Calculated properties

| compound | symmetry | case | theory | remark | result | expt. |
|---|---|---|---|---|---|---|
| RbSH·H₂O | Cmc2₁ | - | r2SCAN+rVV10 | - | electron effective mass along a 0.39 m_0; effective electron mass in the b direction 0.41 m_0; electron m* (∥ c) 0.46 m_0 | - |
| BaCu₂SnSeS₃ | P1 | - | r2SCAN+rVV10 and r2SCAN | - | dominant Raman mode frequency 324 cm⁻¹; integrated intensity of the strongest Raman line as a percentage of the total 31; scattering efficiency of the strongest Raman line 11000 ×10⁻⁹ per cm per sr; total Raman scattering efficiency S 35000 ×10⁻⁹ per cm per sr; orientationally averaged clamped-ion permittivity 7.03 | - |
| Pa-3 CoS2(100) on F-43m BN(100) | - | - | r2SCAN+rVV10 | - | shortest distance across the interface 1.85 angstrom; interfacial dipole shift 0.16 eV | - |
| Cd₂Si₂PSbAs₂ | C2 | under uniaxial strain of +1% in the [010] direction | HSE06 | - | lowest optical phonon frequency at Γ (imaginary shown as negative) 51.46 cm⁻¹ | - |
| CsLiPaSe₃ | Cmcm | - | r2SCAN+rVV10 shifted to the HSE06 gap | - | calculated absorption onset energy minus bandgap 0.23 eV; direct absorption onset at α = 10 μm⁻¹ 4.52 eV; coefficient of direct absorption for 589 nm light 0.00 per μm; maximum theoretical PV efficiency for a 0.5-micrometer-thick absorber (direct absorption only) 8.7 % | - |
| Ca2Pd3PtSn4 | P-4m2 | - | r2SCAN | - | unscreened free-carrier plasma energy ħω_p 5.11 eV; smallest principal value of unscreened ħω_p 3.34 eV; lowest plasmon excitation energy 12.03 eV; LSPR quality factor −ε′/ε″ (λ = 633 nm) 1.2; solar energy absorption of an opaque layer 32 %; VLT (10 nm film) 45 % | - |
| Rb₂AmTa₂O₇ | I4/mmm | - | HSE06 | - | calculated bandgap 0.1 eV | - |
| bismuth sulphide | R-3c | - | DD-PBE0 | - | calculated bandgap 1.6 eV | Bi2S3 (phase not stated): band gap 1.3 eV (direct, approximate) |
| YLa₂O₄Cl | P4/mmm | - | PBEsol | doubtful | orientationally averaged effective hole mass (harmonic average) 1.712 m_0 | - |
| Fr₂WI₆ | Fm-3m | - | r2SCAN+U+rVV10 | - | heat of formation -0.9 eV/atom | - |
| C₃₀H₁₆N₉ | P-1 | under an applied pressure of 1 GPa | r2SCAN+D3(BJ) | - | maximum site-projected spin moment 0.093 Bohr magnetons | - |
| Rb₂KGdCl₆ | Fm-3m | - | r2SCAN+rVV10 | - | Gd–Cl nearest-neighbor distance 2.64 angstrom; K–Cl nearest-neighbor distance 2.90 angstrom; Rb–Cl nearest-neighbor distance 3.92 angstrom | - |
| Sr₃Ru(CN)₃ | P6₃/m | - | r2SCAN | - | bulk modulus 62 GPa | - |
| CoGa₂Se₄ | I-4 | - | r2SCAN and PBEsol+U | signs depend on the cell's orientation | piezoelectric modulus d14 1.8 pC/N; piezoelectric modulus d15 2.3 pC/N; piezoelectric modulus d31 1.1 pC/N; piezoelectric modulus d36 0.5 pC/N | - |
| Hf5Ge3B | P63/mcm | - | r2SCAN | - | modulus of rigidity 103 GPa; Young's modulus E 250 GPa | - |
| film of Fm-3m HoAs (100) on I4₁/amd NbBO₄ (110) | - | - | r2SCAN+rVV10 | - | shortest distance across the interface 2.16 angstrom; interfacial dipole shift -1.29 eV | - |
| ZnAlPSe | R3m | electron transport | r2SCAN + spin-orbit coupling | - | thermoelectric power (TEP) at 900 K with doping of 1e+18 per cubic centimetre -632 μV/K; thermoelectric power (TEP) at 900 K with doping of 1e+19 per cubic centimetre -435 μV/K; thermoelectric power (TEP) at 900 K with doping of 1e+20 per cubic centimetre -245 μV/K; thermoelectric power (TEP) at 900 K with doping of 1e+21 per cubic centimetre -106 μV/K | - |
| (1 0 -1) Ca₄NiAu₇ surface | Pm | non-spin-polarized | r2SCAN | - | E_surf 0.7 J/m2 | - |
| La₄PS₇ | P-4m2 | - | r2SCAN | - | volume per atom 23 A^3/atom | - |
| CuGaSnS₄ | I-4 | - | r2SCAN+rVV10 | - | net magnetization 0.0 Bohr magnetons per atom | - |
| yttrium orthoscandate | Imma | positive charge carriers (holes) | r2SCAN + spin-orbit coupling | - | thermoelectric power (TEP) at 600 K with doping of 1e+18 per cubic centimetre 635 μV/K; thermoelectric power (TEP) at 600 K with doping of 1e+19 per cubic centimetre 437 μV/K; thermoelectric power (TEP) at 600 K with doping of 1e+20 per cubic centimetre 246 μV/K; thermoelectric power (TEP) at 600 K with doping of 1e+21 per cubic centimetre 102 μV/K | - |
| Hf₃RhCo₂Al₃ | P-62m | - | PBEsol | - | bulk modulus 163 GPa | - |
| AgN2Br | Amm2 | - | r2SCAN+rVV10 | - | hull distance 98 meV/atom; E_coh 3.70 eV/atom; volumetric mass density 3.68 g cm⁻³ | - |
| disodium tin trioxide | C2/m | - | r2SCAN | - | energy separation between the two highest valence bands 0.00 eV | - |
| La₂Ni₃PdGe₄ | P-4m2 | - | r2SCAN | - | partial DOS of La 5d states at EF per eV and La atom 0.68; partial DOS of La 4f states at EF per eV and La atom 0.083; partial DOS of Ni 3d states at EF per eV and Ni atom 0.66; partial DOS of Pd 4d states at EF per eV and Pd atom 0.38; partial DOS of Ge 4s states at EF per eV and Ge atom 0.040; partial DOS of Ge 4p states at EF per eV and Ge atom 0.41 | - |
| TbBi2O4I | P4/mmm | - | HSE06 | 4f levels left out | calculated bandgap 2.1 eV | - |
| LaHCl₂ | R3m | - | rVV10 | - | calculated bandgap 4.0 eV | - |
| Ba₃SnP₃ | P2₁/c | - | HSE06 + spin-orbit coupling | - | ratio of electrical conductivity to relaxation time along the highest-conductivity axis at 900 K without doping 0.0031 ×10¹⁸ per Ω m s; second-largest principal value of intrinsic σ/τ at 900 K 0.0018 ×10¹⁸ per Ω m s; electrical conductivity divided by relaxation time (undoped, third-best conducting axis, 900 K) 0.00061 ×10¹⁸ per Ω m s | - |
| PdPt₅Ga₂ | Pbam | - | r2SCAN | - | modulus of the gallium nuclear quadrupole coupling e²Qq/h 0.892 MHz; highest nuclear quadrupole resonance frequency of gallium 0.508 MHz | - |
| Fe₃RhPt₁₂ | P4/mmm | - | r2SCAN | - | volume per atom 15 A^3/atom | - |
| RbCr₅Se₈ | C2/m | - | r2SCAN | - | ratio of bulk to shear moduli (K/G) 1.65; longitudinal acoustic velocity 4.22 km s⁻¹; S-wave velocity VS 2.44 km s⁻¹; average elastic wave velocity vm 2.71 km s⁻¹; TD 288 K; κ_min 0.64 W m-1 K-1 | - |
| rock-salt calcium monoselenide | Fm-3m | positive charge carriers (holes) | r2SCAN + spin-orbit coupling | - | maximum PF/τ at room temperature 5.7 ×10¹⁰ W/(m K² s); maximum PF/τ at 600 K 15 ×10¹⁰ W/(m K² s); maximum PF/τ at 900 K 30 ×10¹⁰ W/(m K² s) | - |